TiTaWAl [F-43m] by PBEsol+DMFT -> electronic heat capacity coefficient γ 1.212 mJ/(mol K²)
ordered Hf0.25Zr0.75N [Pmmm] by PBEsol -> lowest optical phonon at the zone centre (negative if imaginary) 126.7 cm⁻¹, mean linear thermal expansion coefficient at 300 K 6.109 10⁻⁶/K, mean Grüneisen parameter at 300 K 1.786, heat capacity at constant pressure at 300 K 40.02 J/(mol K), entropy at 298.15 K 39.40 J/(mol K)